Calculated properties

With r²SCAN, we obtain for Mg<sub>3</sub>(BO<sub>3</sub>)F<sub>3</sub> (space group P6<sub>3</sub>/m, no. 176) a hole mass (in the ab plane) of 46 m_e and a hole mass (along c) of 49 m_e.

With r2SCAN+rVV10, we obtain for Tb<sub>3</sub>NTe<sub>3</sub> (space group P2<sub>1</sub>/c, no. 14) an electron mass (at 12° from the normal to the ab plane) of 0.72 m_e, an electron mass (at 12° from a) of 1.3 m_e and an electron mass (along b) of 1.5 m_e.

Calculations on NbB on Ge(110) with r2SCAN with HSE06 band edges (remark: this method failed its lab check) yield an electron barrier of 0.37 eV and a hole barrier of 0.28 eV.

With PBEsol+DMFT, we obtain for Mn<sub>3</sub>FePt<sub>4</sub> (space group P4/mmm, no. 123) (lattice fixed to that of Mn<sub>3</sub>FeCo<sub>4</sub>) a largest lasting moment of a d shell in the paramagnet of 3.193 μB and a largest instantaneous moment of a d shell of 3.411 μB.

With r²SCAN, we obtain for TlCuCd<sub>3</sub>Zn<sub>7</sub>Co<sub>2</sub>S<sub>13</sub> (space group Cm, no. 8) an energy of formation of -0.76 eV/atom.

With r²SCAN, we obtain for ScPtAuIn (space group F-43m, no. 216) a shear modulus of 31.9 GPa, a Young's modulus of 88.8 GPa, a Poisson ratio of 0.39, a density of 12.5 g/cm³, a hydrostatic bulk modulus of 136 GPa and a universal anisotropy index of 3.4.

Calculations on Ca<sub>2</sub>MnO<sub>3</sub> (space group I4/mmm, no. 139) with r2SCAN+U yield a gap slope with pressure of 29.9 meV/GPa, a calculated gap slope with log volume of -3.75 eV, a log moment slope with log volume of 0.07 and a hydrostatic bulk modulus of 125 GPa.

Calculations on K2Ca2OsO6 (space group C2/m) with r²SCAN yield an electron mass (along b) of 19 m_e and an electron mass (at 2° from a) of 22 m_e.

Calculations on RhRuO<sub>4</sub> (space group P2<sub>1</sub>/c, no. 14) with HSE06 yield a calculated band gap of 0.08 eV.

Calculations on Cr3Co5 (space group Cmmm) with r²SCAN yield a calculated band gap of 0.00 eV.

Calculations on La<sub>3</sub>Sb<sub>2</sub>Se (space group P-3m1, no. 164) with r2SCAN+rVV10 yield an electrons per atom (filled shells, La 5d) of 2.0, a band centre from the Fermi level (filled shells, La 5d) of -2.82 eV, an electrons per atom (filled shells, La 4f) of 0.2, a band centre from the Fermi level (filled shells, La 4f) of -1.97 eV, an electrons per atom (filled shells, Sb 5s) of 1.5 and a band centre from the Fermi level (filled shells, Sb 5s) of -9.06 eV.

With r²SCAN, we obtain for chloromenite (Cu<sub>9</sub>O<sub>2</sub>(SeO<sub>3</sub>)<sub>4</sub>Cl<sub>6</sub>) an energy above hull of 4 meV/atom, a cohesive energy of 3.59 eV/atom and a density of 4.16 g/cm³.

Calculations on the (1 0 0) surface plane of PtGeSe (space group Pca2<sub>1</sub>, no. 29) (outermost layer GeSe, subsurface Pt) with r²SCAN yield a surface energy of 1.15 J/m2.

Calculations on Ti3B2 (space group P4/mbm) with r²SCAN yield an elastic constant (C11) of 372 GPa, an elastic constant (C12) of 87.3 GPa, an elastic constant (C13) of 100 GPa, an elastic constant (C33) of 291 GPa, an elastic constant (C44) of 150 GPa and an elastic constant (C66) of 142 GPa.

With r²SCAN, we obtain for Ti<sub>4</sub>AgZn<sub>5</sub> (space group P4/mmm, no. 123) a calculated band gap of 0.00 eV.

With PBEsol, we obtain for the (10-10) surface plane of LiF<sub>2</sub>H (space group R-3m, no. 166) (5.2 Å slab) a calculated band gap of 6.19 eV.

Calculations on SrHfS<sub>3</sub> (space group Pmc2<sub>1</sub>, no. 26) with r²SCAN yield an energy above hull of 62 meV/atom, a cohesive energy of 5.44 eV/atom, a density of 5.10 g/cm³ and a formation energy with spin-orbit coupling of -2.034 eV/atom.

With r2SCAN+rVV10 with HSE06 band edges, we obtain for Sn<sub>K</sub> in K<sub>3</sub>PaSn<sub>2</sub>S<sub>6</sub> (space group C2/m, no. 12) (4g site at (0, 0.32, 0)) (remark: further charges may be stable) a zero phonon line (hole capture at charge 0) of 1.50 eV, a relaxation energy (hole capture at charge 0) of 0.43 eV, a mean phonon energy (hole capture at charge 0) of 34 meV, a lower bound on the Huang Rhys factor (hole capture at charge 0) of 12.5, a classical barrier to nonradiative capture (hole capture at charge 0) of 0.67 eV and an emission peak if radiative (hole capture at charge 0) of 1.07 eV.

With r2SCAN+U, we obtain for CaCrB<sub>3</sub>O<sub>7</sub> (space group Cmme, no. 67) a rms displacement at 298 K (B, a) of 0.063 Å, a rms displacement at 298 K (B, b) of 0.057 Å, a rms displacement at 298 K (B, c) of 0.057 Å, a rms displacement at 298 K (O, a) of 0.071 Å, a rms displacement at 298 K (O, b) of 0.060 Å and a rms displacement at 298 K (O, c) of 0.058 Å.

Calculations on BiTeF (space group P3m1) with LDA (remark: doubtful: it relaxed to a cell whose proportions differ from the given one's by over 8%) yield a lowest optical phonon at the zone centre (negative if imaginary) of 105.1 cm⁻¹.

With r²SCAN, we obtain for ZnSnP4O12 (space group C2/c) a hole mass (at 7° from c) of 5.4 m_e, a hole mass (along b) of 11 m_e and a hole mass (at 7° from the normal to the bc plane) of 24 m_e.

Calculations on Cs<sub>2</sub>SrYbSb<sub>2</sub> (space group P-4m2, no. 115) with r²SCAN yield a r2SCAN gap without the coupling of 0.28 eV.

Calculations on the Al<sub>Zr</sub>–N<sub>O</sub> complex in baddeleyite (ZrO<sub>2</sub>) with PBE0 (remark: the host may rearrange around Al_Zr–N_O(0)) yield a binding energy (positive if they attract) (Al_Zr(-1) + N_O(+1) → Al_Zr–N_O(0)) of 1.24 eV.

With r²SCAN, we obtain for SrCaMo<sub>2</sub>O<sub>8</sub> (space group I-4m2, no. 119) an elastic constant (C11) of 138 GPa, an elastic constant (C12) of 27.4 GPa, an elastic constant (C13) of 41.6 GPa, an elastic constant (C33) of 155 GPa, an elastic constant (C44) of 24.9 GPa and an elastic constant (C66) of 6.9 GPa.

Calculations on BaPd<sub>3</sub>Si<sub>2</sub> (space group C2/m, no. 12) with r²SCAN yield a field gradient Vzz (Ba) of -15.4 ×10²¹ V/m², a field gradient's asymmetry (Ba) of 0.35, a quadrupole coupling size (Ba) of 87.9 MHz and a highest NQR line (Ba) of 44.8 MHz.

With r²SCAN, we obtain for ScAsO<sub>4</sub> (space group Cmcm, no. 63) (600 K) a lattice thermal conductivity of 5.3 W/(m K), an isotopically pure lattice thermal conductivity of 5.3 W/(m K), a lattice thermal conductivity in 100 nm grains of 4.3 W/(m K), a lattice thermal diffusivity of 1.8 mm²/s, an isochoric heat capacity of 2.93 MJ/(m³ K) and a heat capacity weighted anharmonic linewidth percent of frequency of 3.6.

Calculations on V<sub>2</sub>CoGa (space group P4/mmm, no. 123) with r²SCAN yield a mean interband ε2 from 800 to 2500 nm of 40.

Calculations on Ag<sub>2</sub>CuIn (space group P4/mmm, no. 123) with HSE03 yield a density of states within about 0.2 eV of the Fermi level of 0.237 states/eV per atom and a mean Fermi velocity of 13.81 10⁵ m/s.

With r²SCAN, we obtain for VRuRh<sub>4</sub> (space group Cmmm, no. 65) (remark: metallic, and in good metals electrons carry most of the heat) a bulk over shear modulus of 1.83, a longitudinal sound speed of 6.48 km/s, a transverse sound speed of 3.64 km/s, a mean sound speed of 4.06 km/s, a Debye temperature of 507 K and a minimum lattice thermal conductivity of 1.3 W/(m K).

Calculations on Rh<sub>2</sub>Co<sub>4</sub>AlGa<sub>5</sub> (space group I4/mmm, no. 139) with r²SCAN yield a lowest optical phonon at the zone centre (negative if imaginary) of 108.4 cm⁻¹.

With r²SCAN, we obtain for HfSnO<sub>4</sub> (space group Cmmm, no. 65) a nearest neighbours (Sn–O) of 2.06 Å and a nearest neighbours (Hf–O) of 2.08 Å.

Calculations on Sn<sub>2</sub>OH<sub>2</sub> (space group C2/m, no. 12) with vdW-DF yield a hole mass (harmonic mean over directions) of 0.560 m_e.